SrCuBi [P-6m2]
functional: PBEsol
remark: without LO-TO splitting
maximum zone-center phonon frequency (no LO-TO splitting): 175 cm⁻¹

aragonite-type SrCO3, Sr-site vacancy, in the growth regime where the defect forms most readily
functional: r²SCAN with HSE06 band edges
remark: further charges may be stable
defect formation energy at mid-gap: 0.29 eV

CaRh4Ga2Si [R-3m]
functional: r²SCAN
intensity reflection coefficient at 450 nm: 47 %
intensity reflection coefficient at 550 nm: 51 %
intensity reflection coefficient at 633 nm: 52 %
intensity reflection coefficient at 650 nm: 51 %

CsPrSe2 [R-3m], Li in an interstitial position
functional: a hydrogen-like model (on r²SCAN+rVV10's band mass)
remark: a hydrogen-like estimate; 4f levels left out
HSE06 donor charge transition level below the conduction band minimum: 0.04 eV
deepest defect transition level measured from the nearer of the VBM and CBM (HSE06): 0.04 eV